DFT results

With PBE force theorem, mean field, we obtain for MnS [P63/mmc] (transition: Néel) a mean-field Néel temperature by the force theorem of 1244 K. Calculations on Li3Mn2NiAs3 [P4/nmm] (transition: Néel) with PBE force theorem, mean field yield a mean-field Néel temperature by the force theorem of 1099 K.